First-principles data

Calculations on free holes in LiB13C2 (Imma) with HSE06 + spin-orbit coupling yield a 300 K Seebeck coefficient when doped to 1e+18 carriers per cubic centimeter of 532 uV/K, a 300 K Seebeck coefficient when doped to 1e+19 carriers per cubic centimeter of 335 uV/K, a 300 K Seebeck coefficient when doped to 1e+20 carriers per cubic centimeter of 143 uV/K and a 300 K Seebeck coefficient when doped to 1e+21 carriers per cubic centimeter of 75 uV/K.